First-principles data

crystal; space group; system; functional; remark; result
Mo1 P4 Ta2 W1; P6̄m2; neutral vacant tantalum site, 32-atom host supercell, chemical potentials taken from the elemental phases; r2SCAN+D3(BJ); doubtful: it includes the strain energy of another functional's geometry; formation energy 3.39 eV
As1 Ca1 Zn1; C2/m; electrons; HSE06 + SOC; -; highest power factor over relaxation time (with a coefficient of at least 100 microvolt per K, 300 K) 4.7 ×10¹⁰ W/(m K² s)
Pd3 Pt3 Y2; Pmmm; (001) in-plane biaxial strain of +3%, no out-of-plane cell relaxation; PBEsol; -; "density of states within about 0.2 eV of the Fermi level 0.760 states/eV per atom; energy relative to the unstrained cell 29.77 meV/atom; mean in-plane stress, positive in tension 9.375 GPa"
Cr1 Mg1 O6 Sr2; I4/m; -; PBEsol; -; volume 11.4 Å³ per atom